r2SCAN meta-GGA run on AuPd₂Zr (I4/mmm) finished: zirconium 4d occupation number per atom = 2.9, centroid of the occupied Zr 4d PDOS (E_F = 0) = -3.05 eV, palladium 4d occupation number per atom = 9.3, centroid of the occupied Pd 4d PDOS (E_F = 0) = -3.27 eV, gold 5d occupation number per atom = 9.6, centroid of the occupied Au 5d PDOS (E_F = 0) = -5.27 eV
r2SCAN meta-GGA run on Ga₆MgPt (C2/m) finished: platinum 5d occupation number per atom = 9.0, centroid of the occupied Pt 5d PDOS (E_F = 0) = -4.09 eV, gallium 4s occupation number per atom = 1.2, centroid of the occupied Ga 4s PDOS (E_F = 0) = -6.19 eV, gallium 4p occupation number per atom = 2.1, centroid of the occupied Ga 4p PDOS (E_F = 0) = -3.80 eV
r2SCAN+rVV10 run on C₂₆H₃₂N₂O₁₃ (C2) finished: carbon 2p occupation number per atom = 2.6, occupied C 2p band centre relative to the VBM = -5.47 eV, hydrogen 1s occupation number per atom = 0.6, occupied H 1s band centre relative to the VBM = -5.99 eV, oxygen 2p occupation number per atom = 4.5, occupied O 2p band centre relative to the VBM = -4.38 eV
r2SCAN+rVV10 run on Ba2RhIrGe2 (P-4m2) finished: germanium 4s occupation number per atom = 1.6, centroid of the occupied Ge 4s PDOS (E_F = 0) = -8.88 eV, germanium 4p occupation number per atom = 3.2, centroid of the occupied Ge 4p PDOS (E_F = 0) = -3.21 eV
r2SCAN+rVV10 run on Ca3Cu2Ge2P4 (P-3m1) finished: copper 3d occupation number per atom = 9.8, centroid of the occupied Cu 3d PDOS (E_F = 0) = -3.88 eV, germanium 4s occupation number per atom = 1.8, centroid of the occupied Ge 4s PDOS (E_F = 0) = -8.09 eV, germanium 4p occupation number per atom = 2.2, phosphorus 3p occupation number per atom = 4.3
r2SCAN+rVV10 run on CeInNa₂Se₄ (P2/m) finished: cerium 5d occupation number per atom = 1.8, cerium 4f occupation number per atom = 1.2, centroid of the occupied Ce 4f PDOS (E_F = 0) = -0.35 eV, indium 5s occupation number per atom = 1.0, centroid of the occupied In 5s PDOS (E_F = 0) = -6.49 eV, indium 5p occupation number per atom = 1.5
r2SCAN meta-GGA run on AsCSc₄ (C2/c) finished: scandium 3d occupation number per atom = 1.8, centroid of the occupied Sc 3d PDOS (E_F = 0) = -1.83 eV, carbon 2p occupation number per atom = 3.5, centroid of the occupied C 2p PDOS (E_F = 0) = -2.62 eV, arsenic 4s occupation number per atom = 1.6, centroid of the occupied As 4s PDOS (E_F = 0) = -11.57 eV
r2SCAN+rVV10 run on CaI₄LiRb (P2₁/m) finished: rubidium 4p occupation number per atom = 6.0, occupied Rb 4p band centre relative to the VBM = -10.15 eV, iodine 5p occupation number per atom = 5.7, occupied I 5p band centre relative to the VBM = -1.31 eV
r2SCAN meta-GGA run on Au₁₄CuSb (Amm2) finished: antimony 5p occupation number per atom = 3.5, centroid of the occupied Sb 5p PDOS (E_F = 0) = -4.54 eV
r2SCAN meta-GGA run on InNTi₃ (Cmmm) finished: nitrogen 2p occupation number per atom = 4.1, centroid of the occupied N 2p PDOS (E_F = 0) = -5.53 eV
r2SCAN+rVV10 run on Se₃ThTl₂ (C2/m) finished: selenium 4p occupation number per atom = 4.5, occupied Se 4p band centre relative to the VBM = -1.96 eV
r2SCAN+U run on CsF₆MnPu (P312) finished: cesium 5p occupation number per atom = 6.0, occupied Cs 5p band centre relative to the VBM = -8.13 eV, manganese 3d occupation number per atom = 5.1, occupied Mn 3d band centre relative to the VBM = -2.92 eV, plutonium 6d occupation number per atom = 0.9, occupied Pu 6d band centre relative to the VBM = -5.77 eV
r2SCAN+rVV10 run on CdCl₆Zn₂ (C2/c) finished: cadmium 4d occupation number per atom = 10, occupied Cd 4d band centre relative to the VBM = -6.61 eV, zinc 3d occupation number per atom = 10, occupied Zn 3d band centre relative to the VBM = -4.91 eV, chlorine 3p occupation number per atom = 5.6, occupied Cl 3p band centre relative to the VBM = -1.51 eV
r2SCAN meta-GGA run on KO₄STl (P2₁/m) finished: potassium 3p occupation number per atom = 6.0, occupied K 3p band centre relative to the VBM = -11.18 eV, thallium 6s occupation number per atom = 1.9, occupied Tl 6s band centre relative to the VBM = -2.17 eV, thallium 6p occupation number per atom = 0.5, occupied Tl 6p band centre relative to the VBM = -2.99 eV
r2SCAN meta-GGA run on Ge₂MgO₆Sn (C2/c) finished: germanium 4p occupation number per atom = 1.0, occupied Ge 4p band centre relative to the VBM = -5.61 eV, oxygen 2p occupation number per atom = 5.1, occupied O 2p band centre relative to the VBM = -3.93 eV
r2SCAN meta-GGA run on BaUPO2 (Cmcm) finished: barium 5p occupation number per atom = 5.9, occupied Ba 5p band centre relative to the VBM = -12.42 eV, uranium 6d occupation number per atom = 2.1, occupied U 6d band centre relative to the VBM = -3.91 eV, uranium 5f occupation number per atom = 2.8, occupied U 5f band centre relative to the VBM = -1.76 eV
r2SCAN meta-GGA run on AuIrRh₂ (P4/mmm) finished: rhodium 4d occupation number per atom = 8.2, centroid of the occupied Rh 4d PDOS (E_F = 0) = -2.78 eV, iridium 5d occupation number per atom = 7.7, centroid of the occupied Ir 5d PDOS (E_F = 0) = -3.91 eV, gold 5d occupation number per atom = 9.7, centroid of the occupied Au 5d PDOS (E_F = 0) = -4.52 eV
r2SCAN meta-GGA run on LaP₂Rh₅Sb (P4/mmm) finished: lanthanum 5d occupation number per atom = 1.9, centroid of the occupied La 5d PDOS (E_F = 0) = -3.02 eV, lanthanum 4f occupation number per atom = 0.3, centroid of the occupied La 4f PDOS (E_F = 0) = -2.13 eV, rhodium 4d occupation number per atom = 8.3, centroid of the occupied Rh 4d PDOS (E_F = 0) = -2.99 eV
r2SCAN+rVV10 run on As₂BiSn (R3m) finished: tin 5s occupation number per atom = 1.6, centroid of the occupied Sn 5s PDOS (E_F = 0) = -6.65 eV, tin 5p occupation number per atom = 2.2, bismuth 6s occupation number per atom = 1.9, centroid of the occupied Bi 6s PDOS (E_F = 0) = -10.74 eV, bismuth 6p occupation number per atom = 2.7
r2SCAN+rVV10 run on Br₂ClCsPb (Cmcm) finished: cesium 5p occupation number per atom = 6.0, occupied Cs 5p band centre relative to the VBM = -6.87 eV, lead 6s occupation number per atom = 2.0, occupied Pb 6s band centre relative to the VBM = -6.27 eV, lead 6p occupation number per atom = 1.3, bromine 4p occupation number per atom = 5.5
r2SCAN meta-GGA run on La₂Rh₂Sn₃ (C2/m) finished: tin 5s occupation number per atom = 1.3, centroid of the occupied Sn 5s PDOS (E_F = 0) = -7.72 eV, tin 5p occupation number per atom = 2.6, centroid of the occupied Sn 5p PDOS (E_F = 0) = -2.98 eV
r2SCAN+rVV10 run on CuF₂N₂ (C2/m) finished: copper 3d occupation number per atom = 9.1, occupied Cu 3d band centre relative to the VBM = -1.78 eV, nitrogen 2p occupation number per atom = 3.0, occupied N 2p band centre relative to the VBM = -4.69 eV, fluorine 2p occupation number per atom = 5.7, occupied F 2p band centre relative to the VBM = -3.99 eV
r2SCAN meta-GGA run on Pd₃RhTe₂ (Ibam) finished: tellurium 5p occupation number per atom = 4.0, centroid of the occupied Te 5p PDOS (E_F = 0) = -4.87 eV
r2SCAN meta-GGA run on spinel MgO₄Rh₂ finished: rhodium 4d occupation number per atom = 7.3, occupied Rh 4d band centre relative to the VBM = -2.25 eV, oxygen 2p occupation number per atom = 5.0, occupied O 2p band centre relative to the VBM = -4.70 eV